According to r2SCAN+U, Rb₃Y₂PuO₆ (space group C2/m) has a mean Bader basin volume (Rb) of 23.4 Å³, a mean Bader basin volume (Y) of 12.9 Å³, a mean Bader basin volume (Pu) of 18.8 Å³ and a mean Bader basin volume (O) of 16.0 Å³.

According to PBEsol+DMFT, Co₃Ni (space group I4/mmm) has a largest lasting moment of a d shell in the paramagnet of 0.863 μB, a largest instantaneous moment of a d shell of 1.629 μB and a mass enhancement of the quasiparticles of 2.341.

According to r2SCAN+U, Li₂NiO₃ (space group C2/m) has an electron mass (at 9° from [101]) of 1.2 m_e, an electron mass (along b) of 2.3 m_e and an electron mass (at 10° from [10−1]) of 3.7 m_e.

According to RS-DDH, Li₄BaP₂ (space group R3̄m) has a calculated smallest direct gap of 1.981 eV.

At the mTASK level, CoCu₂ (space group P6̄2m) shows a density of states within about 0.2 eV of the Fermi level of 1.171 states/eV per atom, a spin polarisation near the Fermi level of -76.30 % and a largest spin moment on one atom of 1.992 μB.

At the r2SCAN level, the (201) surface plane of ZrIrSi (space group Pnma) shows a work function of 4.02 eV.

At the PBEsol level, Hf₃TaN₄ (space group P4/mmm) shows a density of states within about 0.2 eV of the Fermi level of 0.305 states/eV per atom.

At the r2SCAN level, VPd₄Al (space group P4/mmm) shows a field gradient Vzz (V) of 2.94 ×10²¹ V/m², a field gradient's asymmetry (V) of 0.74, a quadrupole coupling size (V) of 3.70 MHz, a highest NQR line (V) of 0.747 MHz, a field gradient Vzz (Al) of -1.18 ×10²¹ V/m² and a field gradient's asymmetry (Al) of 0.03.